Q: What does r2SCAN+rVV10 give for the Cs₂SnCl₆(110)/Bi₂Sn₂O₇(110) interface?
A: The interface separation energy is 0.461 J/m2, the minimum distance across the interface d_min is 2.96 Å and the interface dipole is -0.249 eV.